* Pb₃Se₂O₆I₂ in C2/c, #15: r2SCAN shifted to the HSE06 gap+SOC long-wavelength refractive index 2.28, clamped-ion dielectric permittivity ε(∞) 5.20, RI at 589 nm 2.42, long-wavelength refractive-index anisotropy 0.235, birefringence at 589 nm 0.320, Abbe number Vd 11
* Co₅IrNb₂ in Amm2, #38: rev-vdW-DF2 formation energy from the elements -0.29 eV atom⁻¹